Calculated properties

Task: estimate the DFT-HSE06 result for MoNb$_{3}$W$_{4}$ (No. 8).
Answer: E$_{f}$ -0.07 eV/atom

Task: estimate the DFT-r2SCAN result for Ca$_{2}$GaRh$_{3}$ (No. 166).
Answer: hyperbolic window width ΔE 0.00 eV, chroma C* 6, CIE 1976 lightness (L*) 83.7, redness (a*) -3, b* color value (+ yellow, − blue) 5 and smallest principal value of ħω_p 3.69 eV

Task: estimate the DFT-r2SCAN result for Bi$_{5}$La$_{3}$O$_{12}$ (No. 217) (T = 300 K).
Answer: frequency at 50% cumulative lattice thermal conductivity for 100 nm grains 30 cm^-1 and frequency at 90% cumulative lattice thermal conductivity for 100 nm grains 144 cm^-1

Q: What does r²SCAN+rVV10 give for PdO2 (P63mc) (at 600 K)?
A: The κ$_{L}$ ∥ a (within one 100 nm grain) is 72 W m-1 K-1, the κ$_{L}$ ∥ b (within one 100 nm grain) is 72 W m-1 K-1 and the lattice thermal conductivity along the c axis within a single 100 nm grain is 1.6 W m-1 K-1.

Task: estimate the DFT-HSE06 result for In2AlN3 (P-3m1).
Answer: theoretical minimum direct energy gap 2.292 eV

Q: What does HSEsol give for AlBr$_{3}$Cl$_{6}$Hg$_{4}$Tl$_{2}$ (No. 1)?
A: The theoretical band gap is 3.78 eV.

Task: estimate the DFT-r2SCAN result for BaFMnP (No. 129).
Answer: largest phonon frequency in the Brillouin zone 362 cm^-1, frequency of the highest longitudinal optical (LO) mode at the Γ point 357 cm^-1, mean phonon frequency 187 cm^-1, Debye temperature from the mean phonon frequency 360 K, width of the largest phonon bandgap 0 cm^-1 and zero-point vibrational energy 34.9 meV per atom

Task: estimate the DFT-r2SCAN result for the Ca 2p core level of C15 CaPd2 (Fd-3m) (reference: calcium, in space group 225).
Answer: E$_{B}$ referred to the Fermi level 345.69 eV, core-level shift (CLS) -0.51 eV, core-level shift excluding final-state screening -1.10 eV and core-hole screening contribution to the binding energy shift 0.59 eV

Task: estimate the DFT-HSE06 result for NbPSe (No. 71).
Answer: theoretical band gap 0.00 eV

Q: What does DFT-r2SCAN give for MgN$_{3}$Zr$_{2}$ (No. 62)?
A: The Zr 4d partial density of states at the Fermi level per eV per Zr atom is 0.37 and the N 2p partial density of states at the Fermi level per eV per N atom is 0.067.

Task: estimate the DFT-r2SCAN result for Cu$_{3}$PS$_{2}$Se$_{2}$ (No. 31).
Answer: E above hull 19 meV per atom, E$_{coh}$ 3.52 eV/atom and density 4.92 g/cc

Task: estimate the DFT-r2SCAN result for AlCaPt$_{2}$ (No. 194).
Answer: unscreened Drude plasma energy 5.64 eV, unscreened plasma energy (minimum over polarisation directions) 5.25 eV, lowest plasmon energy 12.02 eV, plasmonic FOM (−Re ε/Im ε) at 633 nm 0.61, solar energy absorption of an opaque layer 34 % and daylight transmittance of a 10 nm film 42 %

Q: What does r²SCAN with HSE06 band edges give for a manganese atom occupying a zirconium lattice site ($\mathrm{Mn_{Zr}}$) in reidite (zirconium silicate) (No. 88)?
A: The emission FWHM at 300 K for electron capture in charge state -1 is 0.76 eV.

Q: What does DFT-HSE06 give for Sb$_{2}$S$_{3}$ (antimony sulfide) (No. 167) (at 0.5 gigapascals)?
A: The ΔV/V is -4.208 %.

Task: estimate the r²SCAN with HSE06 band edges result for a magnesium atom occupying a gallium lattice site ($\mathrm{Mg_{Ga}}$) in Ga$_{2}$GeNa$_{2}$O$_{6}$ (No. 12) (growth conditions most conducive to defect formation) (remark: further charges may be stable).
Answer: defect formation energy at the valence band maximum (q = +1) 2.63 eV, defect formation energy at the valence band maximum (q = 0) 1.65 eV and defect formation energy at the valence band maximum (q = -1) 3.21 eV

Q: What does r²SCAN with spin–orbit coupling give for MnTi4Se8 (F-43m)?
A: The m$_{L}$(Ti) with spins along the a direction is -0.009 Bohr magnetons and the Ti orbital moment for magnetization along the b axis is -0.011 Bohr magnetons.